Calculated properties

[r²SCAN] TaNb₂C₃ (C2/m): ρλ figure of merit along the worst transport axis = 9.64 ×10⁻¹⁶ Ω m²